- Na2Ag2NpSe4 in C2/m: DFT-r2SCAN formation enthalpy -1.09 eV atom⁻¹
- Ca4Ag2Ge in R-3m: DFT-r2SCAN formation enthalpy -0.37 eV atom⁻¹
- Ni16CoSi7O32 in P1: r2SCAN+U formation enthalpy -1.91 eV atom⁻¹
- Mo2CrSi2 in P4/mbm: DFT-r2SCAN formation enthalpy -0.28 eV atom⁻¹
- ScAgAu4 in C2/m: DFT-r2SCAN formation enthalpy -0.42 eV atom⁻¹
- ScNb5C3 in C2/m: DFT-r2SCAN formation enthalpy -0.53 eV atom⁻¹
- FeRuP2 in Imm2: RPA@PBEsol (remark: doubtful: it includes the strain energy of another functional's geometry) formation enthalpy -0.22 eV atom⁻¹
- FeIrPt2 in Cmmm: DFT-r2SCAN formation enthalpy -0.17 eV atom⁻¹
- La4AuTe3 in Cmmm: r2SCAN+rVV10 formation enthalpy -1.58 eV atom⁻¹
- Co2Pd3Mn4 in C2/m: TM (remark: doubtful: it includes the strain energy of another functional's geometry) formation enthalpy 0.04 eV atom⁻¹
- Y12Ni6Ag in Im-3: DFT-r2SCAN formation enthalpy -0.27 eV atom⁻¹
- Tl5AmS4 in C2/m: r2SCAN+rVV10 formation enthalpy -0.81 eV atom⁻¹
- Na2ErYSe4 in P2/m: r2SCAN+rVV10 formation enthalpy -1.99 eV atom⁻¹
- La2MnPt3As4 in P-4m2: DFT-r2SCAN formation enthalpy -1.01 eV atom⁻¹
- Cu(SeO2)2(AsF6)2 in C2: DFT-r2SCAN formation enthalpy -1.74 eV atom⁻¹
- Ca3FeScSi3O12 in Ia-3: r2SCAN+U formation enthalpy -3.26 eV atom⁻¹